First-principles data

## wurtzite InBi
DFT (r2SCAN) results
unit cell volume (4 atoms): 154.4 Å³

## NbMo3 [Cmmm, No. 65]
DFT (r2SCAN) results
unit-cell volume (Z = 2): 129.5 Å³

## NbAlCo [P63/mmc]
hybrid DFT (HSE06) results
remark: doubtful: a missing or small moment may come from starting with too little spin, or none
volume of the unit cell: 83.41 Å³
number of formula units Z: 2

## AgCuAl2O4 [P-6m2, No. 187]
DFT (PBEsol) results
volume of the unit cell (Z = 1): 83.63 Å³

## FeB-type HfSi [Pnma, No. 62]
SevenNet-l3i5 (machine-learned potential) results
unit cell volume (Z = 4): 137.3 Å³

## Hg2AuBi [F-43m, No. 216]
DFT (PBE) results
volume of the conventional unit cell: 394.4 Å³
number of atoms in the cell: 16

## CsRbNa2Ti2O6 [Amm2, No. 38]
r2SCAN+D3(BJ) results
cell volume: 361.5 Å³
number of atoms in the cell: 24

## Mg2In3Bi2 [C2/m, No. 12]
r2SCAN+rVV10 results
conventional cell volume (14 atoms): 375.2 Å³
volume per atom: 26.80 Å³

## Sr3Pd3Cu2 [Cmcm, No. 63]
DFT (r2SCAN) results
unit cell volume: 729.9 Å³
number of formula units Z: 4
volume per atom: 22.81 Å³

## Mo3WS12 [P4, No. 75]
r2SCAN+D3(BJ) results
cell volume V (16 atoms): 378.0 Å³

## K3MoO5 [P3m1, No. 156]
r2SCAN+U results
volume of the conventional unit cell: 341.8 Å³
number of formula units Z: 2
volume per atom: 18.99 Å³

## LaAuI [P-3m1, No. 164]
r2SCAN+rVV10 results
cell volume (6 atoms): 206.2 Å³

## Y5NbMo2O16 [P2/c]
DFT (r2SCAN) results
conventional cell volume (48 atoms): 605.3 Å³

## Li2Pt [P-3m1, No. 164]
DFT (r2SCAN) results
volume of the conventional unit cell (3 atoms): 40.05 Å³
volume per atom: 13.35 Å³

## Ca3In2As4 [C2/m, No. 12]
DFT (PBEsol) results
cell volume V (18 atoms): 490.5 Å³

## Cd4SSe3 [Pmm2, No. 25]
DFT (r2SCAN) results
conventional cell volume: 224.0 Å³
number of formula units Z: 1
volume per atom: 28.00 Å³

## HfZrNb2O8 [C222, No. 21]
DFT (r2SCAN) results
cell volume V: 328.5 Å³
number of formula units Z: 2

## Cd6Ni2Pt [P-3m1]
DFT (PBEsol) results
cell volume V (9 atoms): 152.9 Å³

## Zr2TiV3N8 [Cm, No. 8]
r2SCAN+D3(BJ) results
unit cell volume: 273.3 Å³
number of atoms in the cell: 28

## La5S4Cl [I4/m, No. 87]
DFT (r2SCAN) results
unit cell volume (20 atoms): 508.8 Å³

## NiIrZnIn [F-43m, No. 216]
DFT (r2SCAN) results
unit-cell volume (Z = 4): 232.2 Å³

## InSe [Cm, No. 8]
MACE-MPA-0+D3(BJ) (machine-learned potential) results
unit-cell volume: 241.5 Å³
number of formula units Z: 4

## Ni3In [Pm-3m, No. 221]
DFT (r2SCAN) results
cell volume (4 atoms): 50.60 Å³

## B3 TiC
GFN1-xTB (tight binding) results
unit cell volume: 95.76 Å³
number of atoms in the cell: 8